Calculated properties

- CuTiSi (space group I4/mmm), (112) face, slab: large: BEEF-vdW, on RPBE's structures ΔE_ads of H* (DFT, BEEF-vdW) -0.19 eV